First-principles data

Q: What does HSE give for the Sr_Hf–Ba_Hf pair in baddeleyite-type HfO2 (remark: the host may rearrange around Ba_Hf–Sr_Hf(0))?
A: The net spin moment (charge 0) is 0 μB.